Within r²SCAN, SrBi2O6 in P-31m is found to have an electronic permittivity of 4.05, an ionic permittivity of 6.79, a refractive index of 2.01, a birefringence of 0.319, a reflectance below the gap of 0.113 and an electronic polarisability of 17.4 Å³ per formula unit.
Within r²SCAN, scandium titanium gold oxide (Sc2TiAuO) in P4/mmm is found to have a formation energy of -1.6 eV/atom.
Within r²SCAN, lithium palladium fluoride (Li2PdF6) in P4_2/mnm is found to have a strongest infrared line of 564 cm-1, a strongest infrared line's intensity of 610 km/mol, a total infrared intensity of 2600 km/mol and a highest polar longitudinal frequency of 654 cm-1.
Within r2SCAN+rVV10, C8H17N5O2 in P-1 is found to have an electron mass (at 5° from [01−1]) of 3.8 m_e, an electron mass (at 26° from [111]) of 17 m_e and an electron mass (at 22° from [1−1−1]) of 23 m_e.
Within r2SCAN+U, Sr2CoSbO6 in I4/mmm is found to have a sizes of spin moments (with spin-orbit coupling, Co) of 2.98 μB.
Within r²SCAN, BaPt4B in Pnma is found to have a formation energy of -0.7 eV/atom.
Within r2SCAN+rVV10, Sn3O2Br2 in Cmcm is found to have a density of 5.34 g/cm³, an energy above competing phases of 50 meV/atom and a cohesive energy of 3.87 eV/atom.
Within r2SCAN+U, MgCo2(PO4)2 in C2/c is found to have an electrons per atom (filled shells, Co 3d) of 7.2, a band centre from the valence band top (filled shells, Co 3d) of -2.91 eV, an electrons per atom (filled shells, P 3p) of 1.0, a band centre from the valence band top (filled shells, P 3p) of -5.98 eV, an electrons per atom (filled shells, O 2p) of 5.1 and a band centre from the valence band top (filled shells, O 2p) of -3.82 eV.
Ti2C in R-3m (no spin) was studied in r²SCAN, where its volume equals 13 Å³/atom.
Within r²SCAN, the Ti-Nb-Ru compound Ti4Nb4Ru in Fmmm is found to have an electrons per atom (filled shells, Ti 3d) of 2.8, a band centre from the Fermi level (filled shells, Ti 3d) of -1.46 eV, an electrons per atom (filled shells, Nb 4d) of 4.4, a band centre from the Fermi level (filled shells, Nb 4d) of -1.74 eV, an electrons per atom (filled shells, Ru 4d) of 7.3 and a band centre from the Fermi level (filled shells, Ru 4d) of -2.77 eV.
Cu2MgSiTe4 in I-42m was studied in r2SCAN+rVV10, where its formation energy equals -0.3 eV/atom.
BaPb3 in R-3m was studied in r²SCAN, where its unscreened plasma energy of free electrons equals 4.06 eV, its least unscreened plasma energy over polarisations equals 2.91 eV, its plasmonic quality −ε1/ε2 at 633 nm equals 0.45, its sunlight absorbed by an opaque piece equals 32 %, its daylight through a 10 nm film equals 24 % and its mean interband ε2 from 800 to 2500 nm equals 46.
the Mg-Ir-Pd compound Mg3IrPd2 in Cmmm was studied in r²SCAN, where its mean Bader charge (Mg) equals 1.60 e, its mean Bader charge (Ir) equals -2.04 e and its mean Bader charge (Pd) equals -1.37 e.
Within r2SCAN+U, FeSO3 in R-3 is found to have a field gradient Vzz (Fe) of 17.9 ×10²¹ V/m², a field gradient's asymmetry (Fe) of 0.20, a field gradient Vzz (S) of -21.9 ×10²¹ V/m², a field gradient's asymmetry (S) of 0.04, a quadrupole coupling size (S) of 36.7 MHz and a highest NQR line (S) of 18.3 MHz.
A Li dopant on a Cd site in ordered CdSn0.5Ge0.5P2 in I-4 (site 2c at 0 0.5 0.25) was studied in r2SCAN with HSE06 band edges, where its transition level above valence band (0/-1) equals 0.03 eV and its transition level below conduction band (0/-1) equals 1.37 eV.
Within r2SCAN+U shifted to the HSE06 gap, cobalt gold fluoride (CoAuF5) in C2/c is found to have a refractive index at long wavelengths of 1.85, an electronic permittivity of 3.44, a refractive index at 589 nm of 2.31, a birefringence at long wavelengths of 0.456, a birefringence at 589 nm of 1.007 and an onset of direct absorption at 1 per μm of 2.13 eV.
Within DFT-LDA, chromium oxide (CrO) in P-62m (remark: not the ground state; doubtful) is found to have a volume of 9 Å³/atom.
Within r2SCAN+U, francium molybdenum fluoride (Fr2MoF6) in I4/mmm is found to have a formation energy of -3.0 eV/atom.
Within r²SCAN, the Mo-Ni compound MoNi3 in Pmmm is found to have a density of states within about 0.2 eV of the Fermi level of 0.983 states/eV per atom, a mean Fermi velocity of 3.052 10⁵ m/s, a Drude plasma energy (mean over directions) of 5.381 eV, a resistivity times mean free path, ρλ (mean over directions) of 7.312 10⁻¹⁶ Ω m² and an energy relative to the I4/mmm structure of 64.63 meV/atom.
the Mn-Ir-Cu-Al compound MnIr4CuAl2 in P4/mmm was studied in r²SCAN, where its volume equals 13 Å³/atom.
Ru in Fmm2 was studied in r²SCAN, where its colour CIELAB (L*) equals 89, its colour CIELAB (a*) equals 1, its colour CIELAB (b*) equals -1 and its colour CIELAB (C*) equals 1.
Within r2SCAN+U+rVV10, calcium iron chloride (CaFe2Cl6) in C2/m is found to have an electron mass within layers of 2.5 m_e, an electron density of states mass of 4.5 m_e, an effective density of conduction states at 300 K of 2.4e+20 per cm³, a distance to the next conduction band of its spin of 0.19 eV, a hole mass of 7.2 m_e and a hole mass within layers of 4.8 m_e.
Within r²SCAN, the Ba-Sr-Ca compound BaSrCa4 in F-43m is found to have a field gradient Vzz (Ba) of 0.00 ×10²¹ V/m² and a field gradient Vzz (Sr) of 0.00 ×10²¹ V/m².
CaCu2As2 in P-3m1 was studied in DFT-LDA (remark: doubtful: it includes the strain energy of another functional's geometry), where its formation energy equals -0.4 eV/atom.
Within r²SCAN, CaLa3Ir in P-1 is found to have a computed band gap with spin-orbit coupling of 0.00 eV.
Ag3ScCl6 in R-3 was studied in r²SCAN, where its electron density of states mass equals 8.0 m_e, its effective density of conduction states at 300 K equals 5.7e+20 per cm³, its distance to the next conduction band equals 0.05 eV, its hole mass equals 2.7 m_e, its hole density of states mass equals 7.7 m_e and its effective density of valence states at 300 K equals 5.4e+20 per cm³.
Within HSE, the Hf-Tc-Co-Sn compound HfTcCoSn in F-43m is found to have a computed band gap of 0.3 eV.
Fr4HBr3 in Cmmm was studied in HSE, where its computed least direct gap equals 4.06 eV, its computed band gap with spin-orbit coupling equals 3.73 eV and its computed least direct gap with spin-orbit coupling equals 4.04 eV.
SeO2 in C2/c was studied in HSE06+BSE, where its binding energy of the lowest direct exciton equals 1.456 eV, its energy of the lowest bright exciton equals 4.095 eV and its refractive index at 589 nm with excitons equals 2.221. Measurements on SeO2 (P42/mbc) find a refractive index of 1.76 (at 589 nm).
Within GGA-PBEsol, barium cadmium oxide (BaCdO2) in R-3m is found to have a lowest optical phonon at the zone centre (negative if imaginary) of 73.40 cm⁻¹, a mean electronic relative permittivity of 5.306, a long-wavelength refractive index (mean over directions) of 2.303 and a birefringence (extraordinary less ordinary index) of -0.099.
Within r²SCAN, AgNO3 in R3m is found to have a largest electrons' part of the Pockels coefficient of 2.91 pm/V.
Within r2SCAN+U, ZnNiGeO4 in P4_122 is found to have a rms displacement along one axis at 298 K (Zn) of 0.070 Å, a rms displacement along one axis at 298 K (Ni) of 0.062 Å, a rms displacement along one axis at 298 K (Ge) of 0.056 Å and a rms displacement along one axis at 298 K (O) of 0.067 Å.